r2SCAN predicts that Sr₂C₁₂HF [P-6m2] (spin-orbit: if heavy) has an electrical resistivity due to phonon scattering at room temperature along the least resistive direction of 6.11 μΩ cm, a maximum-to-minimum directional resistivity ratio of 36.24, a ρph(77 K) from Ziman's formula (r2SCAN, with any SOC correction) of 1.19 μΩ cm, a r2SCAN phonon-limited temperature coefficient of resistivity α at room temperature with any correction for spin-orbit coupling of 0.560 % per K, a Drude momentum relaxation time of electrons at room temperature in r2SCAN, with any spin-orbit coupling correction included of 24.6 fs and a plasma frequency ωp (r²SCAN, with any spin-orbit correction) of 4.69 eV.